First-principles data

orthorhombic intermetallic Zr3Zn2Ga (Cmmm, #65) was studied in r²SCAN, where its free-carrier plasma frequency equals 3.36 eV, its √⟨v_F²⟩ equals 3.57 ×10⁵ m/s, its ρ0λ product equals 17.4 ×10⁻¹⁶ Ω m², its plasma frequency along the direction where it is lowest equals 2.97 eV, its largest principal value of ωp equals 3.71 eV and its ρ0λ along the best axis equals 14.1 ×10⁻¹⁶ Ω m².
monoclinic RuH2Cl6 (C2/c, #15) was studied in r2SCAN+rVV10, where its electric field gradient (EFG) Vzz at ruthenium nuclei equals 14.8 ×10²¹ V/m², its EFG asymmetry parameter η at the Ru site equals 0.30, its absolute value of eQV_zz/h at the ruthenium nucleus equals 165 MHz, its highest Ru NQR frequency equals 48.5 MHz, its electric field gradient (EFG) Vzz at hydrogen nuclei equals 2.25 ×10²¹ V/m² and its EFG asymmetry parameter η at the H site equals 0.02.
tetragonal intermetallic Ti5Pt3 (P-4m2, #115) was studied in HSE06, where its ΔEf equals -0.9 eV per atom.
A vacant boron site (Vac_B) in alpha-NdB3O6 (4e site (0, 0.78, 0.25)) was studied in HSE06 (remark: 4f levels left out), where its charge-state transition level (+3/+2) referenced to the VBM equals 0.14 eV, its charge-state transition level (+3/+2) under the CBM equals 7.24 eV, its charge-state transition level (+2/+1) referenced to the VBM equals 0.38 eV, its charge-state transition level (+2/+1) under the CBM equals 7.00 eV, its charge-state transition level (+1/-1) referenced to the VBM equals 1.84 eV and its charge-state transition level (+1/-1) under the CBM equals 5.54 eV.
Ni5InP (P4/mmm) was studied in r²SCAN, where its ΔEf equals -0.3 eV per atom.
orthorhombic intermetallic La2Rh3Ga2 (Cmcm, #63) was studied in r²SCAN, where its Bader volume averaged over La sites equals 21.1 Å^3, its Bader volume averaged over Rh sites equals 22.5 Å^3 and its Bader volume averaged over Ga sites equals 15.7 Å^3.
Magnesium replacing gallium (Mg_Ga) in tetragonal Ga4GeSb2Te (I-42m, #121) was studied in DD-RSH-CAM, where its charge-state transition level (0/-1) referenced to the VBM equals 0.01 eV and its charge-state transition level (0/-1) under the CBM equals 0.91 eV.
tetragonal strontium indium phosphide SrInP(100) (P4/nmm, #129) (slab thickness = 6.4 Å) was studied in PBEsol, where its density of states within about 0.2 eV of the Fermi energy equals 0.411 states/eV per atom.
rhombohedral barium zinc oxide Ba3ZnO4 (R-3c, #167) was studied in r2SCANh, where its ΔEf equals -2.5 eV per atom.
A vacant tellurium site (Vac_Te) in trigonal YAlTeO6 (P-31c, #163) (at the chemical potential limit most favorable to the defect) was studied in r2SCAN with HSE06 band edges, where its ΔEf(q = +1) with the Fermi energy at the VBM equals 8.31 eV, its ΔEf(q = 0) with the Fermi energy at the VBM equals 10.61 eV, its ΔEf(q = -1) with the Fermi energy at the VBM equals 13.03 eV and its ΔEf(q = -2) with the Fermi energy at the VBM equals 16.05 eV.
monoclinic RbNaGe2H6 (Pm, #6) was studied in PET-OMat-S (machine-learned potential) (remark: doubtful: it relaxed to a cell whose proportions differ from the given one's by over 8%), where its Hill-averaged shear modulus GH equals 4.77 GPa, its E_VRH equals 12.08 GPa, its Poisson's ratio νH in the Hill approximation equals 0.267, its aggregate compressional wave velocity VP equals 2.563 km/s, its vt (polycrystal) equals 1.446 km/s and its Debye temperature derived from elastic moduli equals 179.7 K.
Within r2SCAN+rVV10 and r2SCAN, trigonal MgSb4Te7 (P-3m1, #164) is found to have an electron polaron coupling constant α of 0.333, a conduction-band polaron binding energy of 5.5 meV, an electron polaron effective mass of 0.30 m_0, a Fröhlich α (holes) of 0.298, an Eb (hole polaron) of 5.0 meV and a polaron mass for holes of 0.16 m_0.